[BEEF-vdW against the same mixture relaxed again] ZnBeSi2N4 (I-4), compare: mixture: energy in BEEF-vdW above the mixture of its competing phases = 53 meV per atom